Simulation summary

C24H16Cu4N30 [P-1]; r²SCAN+rVV10 shifted to the HSE06 gap; calculated optical absorption onset relative to Eg 0.10 eV; direct absorption edge (α = 10 μm⁻¹) 2.73 eV; direct optical absorption coefficient α at λ = 589 nm 1.4 per μm; η_max of an ideal 0.5 μm thick solar cell (direct transitions only) 19.4 %
Np₃BiRb₄Te₈ [R3̄m]; r²SCAN+rVV10 shifted to the HSE06 gap; calculated optical absorption onset relative to Eg 0.07 eV; direct absorption edge (α = 10 μm⁻¹) 2.48 eV; direct optical absorption coefficient α at λ = 589 nm 4.3 per μm; η_max of an ideal 0.5 μm thick solar cell (direct transitions only) 24.6 %
Nd₂LiCsSe₄ [Cmcm]; r²SCAN+rVV10 shifted to the HSE06 gap (remark: 4f levels left out); calculated optical absorption onset relative to Eg 0.40 eV; direct absorption edge (α = 10 μm⁻¹) 3.17 eV; direct optical absorption coefficient α at λ = 589 nm 0.00 per μm; η_max of an ideal 0.5 μm thick solar cell (direct transitions only) 8.8 %
SnThLi₂S₄ [P2/m]; r²SCAN shifted to the HSE06 gap; calculated optical absorption onset relative to Eg 1.05 eV; direct absorption edge (α = 10 μm⁻¹) 2.86 eV; direct optical absorption coefficient α at λ = 589 nm 0.22 per μm; η_max of an ideal 0.5 μm thick solar cell (direct transitions only) 8.7 %
MnCs₄Sb₂Br₁₂ [R3̄m]; r²SCAN+U+rVV10 shifted to the HSE06 gap; calculated optical absorption onset relative to Eg 0.41 eV; direct absorption edge (α = 10 μm⁻¹) 3.34 eV; direct optical absorption coefficient α at λ = 589 nm 0.00 per μm; η_max of an ideal 0.5 μm thick solar cell (direct transitions only) 3.9 %
Cr₂FeBiO₈ [C2/m]; r²SCAN+U shifted to the HSE06 gap; calculated optical absorption onset relative to Eg 0.12 eV; direct optical absorption coefficient α at λ = 589 nm 10 per μm; η_max of an ideal 0.5 μm thick solar cell (direct transitions only) 26.0 %
Li2AgCrF8 [Cmmm]; r²SCAN+U shifted to the HSE06 gap; calculated optical absorption onset relative to Eg 0.62 eV; direct absorption edge (α = 10 μm⁻¹) 3.16 eV; direct optical absorption coefficient α at λ = 589 nm 0.00 per μm; η_max of an ideal 0.5 μm thick solar cell (direct transitions only) 5.8 %
Np₂SrCsO₇ [P4/mmm]; r²SCAN shifted to the HSE06 gap; calculated optical absorption onset relative to Eg 0.07 eV; direct absorption edge (α = 10 μm⁻¹) 2.36 eV; direct optical absorption coefficient α at λ = 589 nm 0.00 per μm; η_max of an ideal 0.5 μm thick solar cell (direct transitions only) 14.9 %